First-principles data

[r2SCAN] CeMg8Zn (No. 8): conventional cell volume (40 atoms) = 900.0 Å³
[rev-vdW-DF2] SiBrCl2 (No. 12): unit cell volume = 488.0 Å³, number of formula units Z = 4
[r2SCAN] Y3Mg3RhAl2 (No. 189): unit cell volume (Z = 1) = 205.5 Å³
[PBEsol] RhIn2 (No. 140): unit cell volume = 234.0 Å³, number of formula units Z = 4
[PBEsol] NiGe2 (No. 58): cell volume = 90.59 Å³, number of atoms in the cell = 6
[r²SCAN+rVV10] PbNb2O6 (No. 162): unit cell volume (9 atoms) = 128.3 Å³
[PBE+rVV10L] L12 La3In (No. 221): conventional cell volume = 128.1 Å³, number of formula units Z = 1
[LDA] gamma′-GaSe (R-3m): unit cell volume (hexagonal axes, Z = 6) = 282.7 Å³
[r2SCAN] Mg2ZnHgSe4 (No. 8): volume of the unit cell = 418.2 Å³, number of formula units Z = 2, volume per atom = 26.14 Å³
[r2SCAN] CeRhAl (No. 62): volume of the unit cell = 474.7 Å³, number of atoms in the cell = 24
[TM] RaHg2P2 (No. 164): cell volume = 130.8 Å³, number of atoms in the cell = 5
[r²SCAN+rVV10] C20H18OS (No. 4): cell volume V (80 atoms) = 731.2 Å³
[r2SCAN] CaAu2Sn7 (No. 139): cell volume V (20 atoms) = 524.8 Å³
[r²SCAN+D4] MoOF4 (No. 4): unit cell volume = 167.2 Å³, number of formula units Z = 2
[rVV10] BaHgS2 (No. 26): unit cell volume = 458.1 Å³, number of atoms in the cell = 16, volume per atom = 28.63 Å³
[r²SCAN+rVV10] PtRh2Se5 (No. 2): conventional cell volume (Z = 8) = 1227 Å³
[PET-OMAD-S (machine-learned potential)] Hf2TiPd4Bi4 (No. 6): cell volume = 234.2 Å³, number of atoms in the cell = 11
[r2SCAN] K2TeBr4I2 (No. 12): unit cell volume = 683.0 Å³, number of formula units Z = 2
[r²SCAN+U] AlTi(BO3)2 (No. 13): volume of the conventional unit cell (Z = 2) = 174.0 Å³
[r²SCAN+rVV10] HAsO3 (No. 2): conventional cell volume (Z = 4) = 214.0 Å³
[r2SCAN] CaY4O4TeF4 (No. 123): unit cell volume (14 atoms) = 215.9 Å³, volume per atom = 15.42 Å³
[LDA] NbRh2Al (P4/mmm): unit-cell volume (Z = 1) = 55.92 Å³, volume per atom = 13.98 Å³
[r²SCAN+rVV10] Cr2Mn3 (No. 139): unit cell volume = 132.5 Å³, number of formula units Z = 2
[r2SCAN] La2PdCu5 (No. 63): conventional cell volume (Z = 4) = 590.4 Å³
[r2SCAN] CsKLi2ZrS4 (No. 3): volume of the conventional unit cell (9 atoms) = 251.4 Å³
[MACE-MPA-0 (machine-learned potential)] CsNaH2 (No. 160): cell volume (hexagonal axes) = 264.0 Å³, number of formula units Z = 3
[r2SCAN] Zr2Mo6N3 (No. 51): unit cell volume (Z = 2) = 296.1 Å³
[PBEsol] ordered Sn1.25Si0.75C (No. 156): volume of the unit cell = 207.6 Å³, number of atoms in the cell = 12, volume per atom = 17.30 Å³
[r2SCAN] BaIr3Ga2 (No. 191): unit cell volume = 110.2 Å³, number of formula units Z = 1
[ADP (force field)] TaCu5 (P4/mmm): conventional cell volume (Z = 1) = 77.49 Å³
[r²SCAN+D3(BJ)-ATM] WS2 (No. 194): volume of the unit cell (Z = 2) = 109.2 Å³
[r2SCAN] La2Ir2Si2B (No. 12): volume of the conventional unit cell = 274.1 Å³, number of atoms in the cell = 14, volume per atom = 19.58 Å³